1. ordered AlAs0.5P0.5 in P-4m2, P vacancy: r²SCAN with HSE06 band edges (remark: further charges may be stable) E_ZPL (hole capture, initial charge 0) 1.51 eV, structural relaxation energy after a defect of charge 0 captures a hole 0.56 eV, average phonon energy for hole capture in charge state 0 26 meV, Huang–Rhys factor (lower bound) for hole capture in the 0 charge state 21.8, classical NMP hole-capture barrier (initial charge state 0) 0.41 eV, emission peak energy for radiative hole capture in charge state 0 0.95 eV
2. Nb12PtGa3 in Pmmm: DFT (r2SCAN) density of states at the Fermi level 1.14 per eV per atom
3. XeF3 in P21/c: r²SCAN+rVV10 rigidity modulus 8.6 GPa, elastic modulus 22.0 GPa, Poisson ratio 0.28, ρ 4.42 g/cm³, bulk modulus 16.8 GPa, universal anisotropy factor A_U 0.95
4. CsYP4O12 in P2_1/c: DFT (r2SCAN) K/G 1.61, speed of sound (longitudinal) 5.67 km s⁻¹, shear wave velocity 3.30 km s⁻¹, Debye sound velocity v_D 3.67 km s⁻¹, Debye temperature 457 K, amorphous limit of the lattice thermal conductivity 1.2 W/(m·K)